Compound, Symmetry, Case, Theory, Result, expt.
Cu4MnSi2S7, C2, -, r2SCAN, vibrational free energy (50 K) 44 meV/atom; vibrational free energy (100 K) 41 meV/atom; vibrational free energy (200 K) 25 meV/atom; vibrational free energy (298 K) 1 meV/atom; vibrational free energy (600 K) -115 meV/atom; vibrational free energy (1000 K) -328 meV/atom, -
PdSe, P42/mmc, -, r2SCAN, bulk over shear modulus 6.53; longitudinal sound speed 3.93 km/s; transverse sound speed 1.40 km/s; mean sound speed 1.59 km/s; Debye temperature 169 K; minimum lattice thermal conductivity 0.48 W/(m K), -
Ag3InS3, P21/c, -, r2SCAN, "band centre from the valence band top (filled shells, S 3p) -2.93 eV", -
SrAu5Zn, I-4m2, at 5 GPa, PBEsol, volume 18.3 Å³/atom, -
ZrPd6Pt, P4/mmm, -, r2SCAN, nearest neighbours (Pd–Pd) 2.78 Å; nearest neighbours (Pd–Pt) 2.78 Å; nearest neighbours (Zr–Pd) 2.78 Å, -
Ba2Au3Zn, Fmmm, -, r2SCAN, states at the Fermi level 0.67 per eV per atom, -
Rb2Rh4SiAs3, Amm2, -, r2SCAN, density 6.11 g/cm³; energy above competing phases 25 meV/atom; cohesive energy 4.35 eV/atom; states at Fermi level 0.17 per eV per atom, -
K3TlMn2Cl9, P-3m1, -, r2SCAN+U+rVV10, magnetic moment 0.00 μB/atom, -
BaAgGa2Ge, Imm2, -, r2SCAN, absorption of a small sphere in water (400 to 700 nm) 13 μm²/μm³; absorption of a small sphere in water (700 to 1350 nm) 6.2 μm²/μm³, -
TlHg3Cl7, C2/m, -, r2SCAN+rVV10, "band centre from the valence band top (filled shells, Cl 3p) -2.07 eV", -
TlV3O6(SeO3)2, P63, -, HSE06, calculated least direct gap 4.05 eV; calculated band gap with spin-orbit coupling 3.97 eV; calculated least direct gap with spin-orbit coupling 4.05 eV, -
Mg4Ga5, C2/m, -, r2SCAN, shear modulus 22.7 GPa; Young's modulus 59.7 GPa; Poisson ratio 0.31; density 4.32 g/cm³; hydrostatic bulk modulus 53.1 GPa; universal anisotropy index 0.59, -
PdPtCd2, P4/mmm, -, r2SCAN, bulk modulus 143 GPa, -
NaAuF6, R-3, -, r2SCAN, formation energy -1.63 eV/atom, -
Cr, Im-3m, -, optB86b-vdW, bulk modulus 216 GPa, bulk modulus = 160.1 GPa (293 K)
Hf2TiSe4Te2, P3m1, -, r2SCAN+D3(BJ)-ATM+SOC, volume 26.2 Å³/atom, -